Computed values

In5Sb4As (space group #160)
functional: PBEsol
unit cell volume (hexagonal axes): 1001 Å³
number of formula units Z: 3
volume per atom: 33.35 Å³

SnGe2Si5 (space group #8)
functional: GFN1-xTB (tight binding)
unit cell volume: 377.7 Å³
number of formula units Z: 2

Ba3WInP4 (space group C2/c)
functional: r2SCAN
unit cell volume: 4307 Å³
number of atoms in the cell: 144
volume per atom: 29.91 Å³

BiIn2Ni4Ti4Sb (space group #82)
functional: PBEsol
unit cell volume (24 atoms): 411.3 Å³
volume per atom: 17.14 Å³

Ga3Te (space group R-3m)
functional: r2SCAN+rVV10
volume of the unit cell (hexagonal axes): 264.4 Å³
number of formula units Z: 3
volume per atom: 22.03 Å³

zinc-blende aluminum arsenide (space group #216)
functional: r2SCAN+rVV10
cell volume V (Z = 4): 181.8 Å³

Ba2SrTi3O9 (space group Pm)
functional: r2SCAN
volume of the unit cell (Z = 1): 189.5 Å³

CoPdNiCs2S4 (space group #12)
functional: MACE-MPA-0 (machine-learned potential)
remark: doubtful: it relaxed to a cell whose proportions differ from the given one's by over 8%
unit cell volume: 492.7 Å³
number of atoms in the cell: 18

Al2BiS4 (space group #126)
functional: r2SCAN
unit cell volume (Z = 4): 693.6 Å³

Ba2STe (space group #160)
functional: r2SCAN
conventional cell volume (hexagonal axes): 458.6 Å³
number of atoms in the cell: 12

L11 PtAg (space group R-3m)
functional: r2SCAN
cell volume (hexagonal axes, 6 atoms): 96.32 Å³

Cu6Zn5Al (space group Cmmm)
functional: PET-MAD-S 1.6 (machine-learned potential)
volume of the unit cell: 299.7 Å³
number of formula units Z: 2

Al2GaIn2Sb5 (space group #44)
functional: PET-MAD-S 1.6+D3(BJ) (machine-learned potential)
conventional cell volume (20 atoms): 619.0 Å³
volume per atom: 30.95 Å³

Bi2Ru (space group #225)
functional: PBEsol
cell volume: 287.2 Å³
number of formula units Z: 4

AgCd2GaTe4 (space group Pm)
functional: r2SCAN
unit-cell volume: 265.2 Å³
number of atoms in the cell: 8
volume per atom: 33.15 Å³

AlGaN2 (space group #12)
functional: PBEsol
unit cell volume: 212.5 Å³
number of atoms in the cell: 24
volume per atom: 8.854 Å³

BiHgPt2 (space group #187)
functional: r2SCAN
cell volume V (Z = 1): 86.24 Å³
volume per atom: 21.56 Å³

In3AlN4 (space group P3m1)
functional: SevenNet-l3i5 (machine-learned potential)
cell volume V: 117.6 Å³
number of atoms in the cell: 8

Mn3AsC (space group #221)
functional: MACE-MPA-0 (machine-learned potential)
remark: not the ground state
conventional cell volume (5 atoms): 60.40 Å³

CsVWO6 (space group Cc)
functional: HSEsol
unit cell volume: 513.0 Å³
number of atoms in the cell: 36

MgHg3 (space group Pm-3m)
functional: r2SCAN
unit-cell volume: 89.81 Å³
number of atoms in the cell: 4

tetragonal strontium carbide
functional: rVV10
unit-cell volume (Z = 2): 114.7 Å³
volume per atom: 19.11 Å³

WRuNbTe6 (space group #190)
functional: r2SCAN+rVV10
volume of the conventional unit cell: 514.1 Å³
number of atoms in the cell: 18
volume per atom: 28.56 Å³

Co4Pd3Ni2 (space group C2/m)
functional: r2SCAN
unit cell volume: 220.8 Å³
number of formula units Z: 2

BaSrYTaO6 (space group I-4)
functional: PET-OMAD-S (machine-learned potential)
volume of the unit cell (Z = 2): 287.6 Å³

V3Lu2O8 (space group #12)
functional: PBEsol
unit cell volume: 296.2 Å³
number of atoms in the cell: 26

plutonium (space group #139)
functional: PBEsol
remark: doubtful
unit-cell volume: 38.31 Å³
number of atoms in the cell: 2
volume per atom: 19.16 Å³

monazite-type bismuth arsenate
functional: r2SCAN
cell volume V: 324.3 Å³
number of atoms in the cell: 24

Al3Cu5 (space group #156)
functional: PET-OMat-S (machine-learned potential)
volume of the conventional unit cell: 106.2 Å³
number of formula units Z: 1

AuSr2Sb (space group #123)
functional: PET-OMat-S (machine-learned potential)
unit cell volume: 124.6 Å³
number of formula units Z: 1
volume per atom: 31.16 Å³

ZrHfN2 (space group P4/mmm)
functional: PBE
conventional cell volume: 47.59 Å³
number of atoms in the cell: 4

Al7NiRh2Ru4 (space group #12)
functional: MACE-MPA-0 (machine-learned potential)
cell volume (Z = 2): 373.5 Å³